Simulation summary

AgAuSe$_2$ (C2/m) by DFT (r2SCAN) => states at the Fermi level 0.14 per eV per atom
Y$_4$Pd$_{12}$In (Im-3m) by DFT (r2SCAN) => states at the Fermi level 0.17 per eV per atom
ScPd2In2 (R-3m) by DFT (r2SCAN) => states at the Fermi level 0.32 per eV per atom
Au$_2$SbTe (R-3m) by DFT (r2SCAN) => states at the Fermi level 0.51 per eV per atom
Ru2SbTe3 (Pm) by DFT (r2SCAN) => states at the Fermi level 0.28 per eV per atom
Th2Co7 (R-3m) by DFT (r2SCAN) => states at the Fermi level 1.04 per eV per atom
Ti$_6$Sn$_2$S (P-62m) by DFT (r2SCAN) => states at the Fermi level 0.76 per eV per atom
PdPtSn$_2$ (P2$_1$/m) by DFT (r2SCAN) => states at the Fermi level 0.35 per eV per atom
HfZr$_2$C$_2$ (C2/c) by DFT (r2SCAN) => states at the Fermi level 0.45 per eV per atom
TaCo2B2 (P21/m) by DFT (r2SCAN) => states at the Fermi level 0.45 per eV per atom
YRhSi (P4/nmm) by DFT (r2SCAN) => states at the Fermi level 0.42 per eV per atom
LaPd$_5$InP$_2$ (P4/mmm) by DFT (r2SCAN) => states at the Fermi level 0.44 per eV per atom
CaGaSb (Cmcm) by r2SCAN+rVV10 => states at the Fermi level 0.083 per eV per atom
Mg5Zn2Sn (I4/mcm) by DFT (r2SCAN) => states at the Fermi level 0.37 per eV per atom
Ag$_2$GaSe$_2$S (Cc) by DFT (r2SCAN) => states at the Fermi level 0.61 per eV per atom
MgPd$_4$Bi (C2/m) by DFT (r2SCAN) => states at the Fermi level 0.44 per eV per atom
Y$_2$Ti$_4$Zn$_3$N$_3$ (C2/c) by DFT (r2SCAN) => states at the Fermi level 0.39 per eV per atom
ScTi$_2$Zn$_9$ (R-3m) by DFT (r2SCAN) => states at the Fermi level 0.33 per eV per atom
Sn4Te3S (R-3m) by r2SCAN+rVV10 => states at the Fermi level 0.005 per eV per atom
MgHf$_5$Zn$_6$ (Immm) by DFT (r2SCAN) => states at the Fermi level 0.52 per eV per atom
Ag$_2$AuSiS$_4$ (I-42m) by DFT (r2SCAN) => states at the Fermi level 0.74 per eV per atom
CrCo$_3$Ni$_{12}$ (P4/mmm) by DFT (r2SCAN) => states at the Fermi level 1.06 per eV per atom
Zr$_2$CoSi (Pmc2$_1$) by DFT (r2SCAN) => states at the Fermi level 0.52 per eV per atom
CuV$_4$S$_8$ (F-43m) by DFT (r2SCAN) => states at the Fermi level 0.67 per eV per atom
V$_3$Mn$_4$Co (P4/mmm) by DFT (r2SCAN) => states at the Fermi level 0.51 per eV per atom
Ca$_9$Ge$_3$N$_2$ (P-3m1) by DFT (r2SCAN) => states at the Fermi level 0.45 per eV per atom
CaSi2 (P4332) by DFT (r2SCAN) => states at the Fermi level 0.26 per eV per atom
Hf$_2$ZrZnN (Cmcm) by DFT (r2SCAN) => states at the Fermi level 0.68 per eV per atom
TiCrFe (Amm2) by DFT (r2SCAN) => states at the Fermi level 0.74 per eV per atom
Li$_5$Cu$_4$P$_6$ (Immm) by DFT (r2SCAN) => states at the Fermi level 0.22 per eV per atom
CaRuO3 (Pnma) by DFT (r2SCAN) => states at the Fermi level 0.37 per eV per atom
Ba3Ir (P63/mcm) by r2SCAN+rVV10 => states at the Fermi level 0.69 per eV per atom